According to DFT-r2SCAN, VCoSi (P21/m) has a magnetic moment per atom of 0.00 Bohr magnetons per atom.
According to DFT-r2SCAN, LaTiTeO₆ (P312, no. 149) has a magnetic moment per atom of 0.00 Bohr magnetons per atom.
At the DFT-r2SCAN level, Heusler TiMnCo₂ (Fm3̄m, no. 225) shows a magnetic moment per atom of 1.25 Bohr magnetons per atom.
At the DFT-r2SCAN level, Co₃Al (Fm3̄m, no. 225) shows a magnetic moment per atom of 1.19 Bohr magnetons per atom.
According to DFT-PBEsol, VMnSi₂ (F4̄3m, no. 216) has a magnetic moment per atom of 0.19 Bohr magnetons per atom.
According to r2SCAN+rVV10, C10H12CuN4O4 (P21/c) has a magnetic moment per atom of 0.00 Bohr magnetons per atom.
According to DFT-PBEsol, CoNi₅Al (I4mm, no. 107) (on the lattice of CoCu5Al) has a magnetic moment per atom of 0.56 Bohr magnetons per atom.
According to DFT-r2SCAN, AgPd₂PtS₄ (P4₂/m, no. 84) has a magnetic moment per atom of 0.00 Bohr magnetons per atom.
According to DFT-r2SCAN, HfTiN (I4₁md, no. 109) has a magnetic moment per atom of 0.00 Bohr magnetons per atom.
According to DFT-r2SCAN, Ti₂CrPt₉ (P4/mmm, no. 123) (-3% biaxial strain in the (110) plane, other dimensions held) has a magnetic moment per atom of 0.29 Bohr magnetons per atom.
According to DFT-r2SCAN, MnFeAl₁₂ (Amm2, no. 38) has a magnetic moment per atom of 0.00 Bohr magnetons per atom.
At the DFT-r2SCAN level, Ag3V4O12 (P2/c) (remark: the magnetic order is undecided) shows a magnetic moment per atom of 0.05 Bohr magnetons per atom.
According to DFT-PBEsol, γ′-Ni3Al (Pm-3m) (+3.6% biaxial strain in the (110) plane, other dimensions held) has a magnetic moment per atom of 0.18 Bohr magnetons per atom. When unstrained Ni3Al (L12, Pm-3m) is measured, the saturation moment per atom is 0.0575 μB.
At the r2SCAN+U level, BiMnO4 (I41/amd) shows a magnetic moment per atom of 0.33 Bohr magnetons per atom.
At the DFT-PBEsol level, Mn₅Co₆Si (Immm, no. 71) (+4.5% biaxial strain in the (001) plane) shows a magnetic moment per atom of 1.76 Bohr magnetons per atom.
According to AM05, LaMnSbO₆ (P312, no. 149) has a magnetic moment per atom of 0.33 Bohr magnetons per atom.